First-principles data

Within r2SCAN, lithium metatitanate (space group Cmc21) is found to have an energy gain on self-trapping of an excess electron of 0.65 eV, an electron polaron level below the CBM of 1.71 eV and an E_CBM − E_level for an electron self-trapped on titanium of 1.71 eV.

TlSnF7 (space group P21) was studied in r2SCAN+rVV10 (remark: no self-trapped carrier was found), where its energy gain on self-trapping of an excess electron equals 0.00 eV.